r2SCAN+U+rVV10 run on NiAl2Br8 (C2/c) finished: site-averaged Ni spin moment (incl. induced contributions) = 2 Bohr magnetons
r2SCAN+U+rVV10 run on Rb₂MnI₂Cl₄ (I4/mmm) finished: site-averaged Mn spin moment (incl. induced contributions) = 3 Bohr magnetons
r2SCAN+rVV10 run on C₁₈H₁₆CuNa₂O₁₆ (P1̄) finished: site-averaged Cu spin moment (incl. induced contributions) = 1 Bohr magnetons
DFT-r2SCAN run on intermetallic VCoRhGa (F4̄3m) finished: site-averaged V spin moment (incl. induced contributions) = 0.30 Bohr magnetons, site-averaged Co spin moment (incl. induced contributions) = 1.69 Bohr magnetons
r2SCAN+U run on Y2ScVO6 (R3) finished: site-averaged V spin moment (incl. induced contributions) = 2 Bohr magnetons
DFT-r2SCAN run on SrY2RhO6 (P21/c) finished: site-averaged Rh spin moment (incl. induced contributions) = 1 Bohr magnetons
DFT-r2SCAN run on intermetallic CrRuZn (I4mm) finished: site-averaged Cr spin moment (incl. induced contributions) = 2.27 Bohr magnetons
DFT-r2SCAN run on intermetallic NbVNiRh (Pmmm) (remark: The state that began with all its spins parallel has lost its moments, and lies 23 meV per spin above this order in r2SCAN, which is far less than parallel spins do in the model. So its spins don't follow the model, and none of these values can be relied on) finished: site-averaged V spin moment (incl. induced contributions) = 1.08 Bohr magnetons
r2SCAN+rVV10 run on gold iridium fluoride (AuIrF₆) (P1̄) finished: site-averaged Au spin moment (incl. induced contributions) = 1 Bohr magnetons, site-averaged Ir spin moment (incl. induced contributions) = 1 Bohr magnetons
r2SCAN+U run on K₂NiZr₂F₁₂·6H₂O (P2₁/c) finished: site-averaged Ni spin moment (incl. induced contributions) = 2 Bohr magnetons
DFT-r2SCAN run on barium gadolinium iron oxide (BaGdFe₂O₅) (Pmma) finished: site-averaged Gd spin moment (incl. induced contributions) = 6.99 Bohr magnetons
DFT-r2SCAN run on intermetallic V₃W₃Al₂ (R32) finished: site-averaged V spin moment (incl. induced contributions) = 0.28 Bohr magnetons
r2SCAN+U+rVV10 run on sodium chromium chloride (NaCrCl₄) (C2/c) finished: site-averaged Cr spin moment (incl. induced contributions) = 3 Bohr magnetons
DFT-r2SCAN run on Co2PdGe2 (P4/mbm) finished: site-averaged Co spin moment (incl. induced contributions) = 0.52 Bohr magnetons
r2SCAN+U+rVV10 run on iron technetium bromide (Fe₂TcBr₈) (C2/m) finished: site-averaged Fe spin moment (incl. induced contributions) = 4 Bohr magnetons, site-averaged Tc spin moment (incl. induced contributions) = 3 Bohr magnetons
r2SCAN+U+rVV10 run on NiPNO₅ (Pmn2₁) finished: site-averaged Ni spin moment (incl. induced contributions) = 2 Bohr magnetons
r2SCAN+U run on calcium chromium fluoride (CaCrF₅) (C2/c) finished: site-averaged Cr spin moment (incl. induced contributions) = 3 Bohr magnetons
r2SCAN+rVV10 run on RuOF₂ (Pca2₁) finished: site-averaged Ru spin moment (incl. induced contributions) = 2 Bohr magnetons
DFT-r2SCAN run on strontium silver fluoride (SrAgF₄) (I4/mcm) finished: site-averaged Ag spin moment (incl. induced contributions) = 1 Bohr magnetons
DFT-r2SCAN run on intermetallic Ti₃V (Fm3̄m) finished: site-averaged V spin moment (incl. induced contributions) = 3.06 Bohr magnetons
r2SCAN+U run on chromium tungsten fluoride (Cr₂WF₈) (P1̄) finished: site-averaged Cr spin moment (incl. induced contributions) = 4 Bohr magnetons, site-averaged W spin moment (incl. induced contributions) = 2 Bohr magnetons
r2SCAN+U run on manganese vanadium fluoride (MnVF₅) (Immm) finished: site-averaged Mn spin moment (incl. induced contributions) = 5 Bohr magnetons, site-averaged V spin moment (incl. induced contributions) = 2 Bohr magnetons
DFT-r2SCAN run on magnesium manganese scandium sulfide (MgMnSc₄S₈) (R3m) finished: site-averaged Mn spin moment (incl. induced contributions) = 5 Bohr magnetons
r2SCAN+U run on lanthanum aluminum vanadium oxide (La₃Al₂VO₉) (C2/m) finished: site-averaged V spin moment (incl. induced contributions) = 2 Bohr magnetons
DFT-r2SCAN run on cesium cobalt manganese selenide (Cs₂CoMnSe₄) (C2/c) (remark: With all its spins parallel, the crystal lies 237 meV per spin above this order in r2SCAN+rVV10, which is far less than in the model. So its spins don't follow the model, and none of these values can be relied on) finished: site-averaged Co spin moment (incl. induced contributions) = 3.49 Bohr magnetons, site-averaged Mn spin moment (incl. induced contributions) = 3.54 Bohr magnetons
DFT-r2SCAN run on strontium silver chromium fluoride (SrAg₂CrF₈) (P2/m) finished: site-averaged Cr spin moment (incl. induced contributions) = 1.99 Bohr magnetons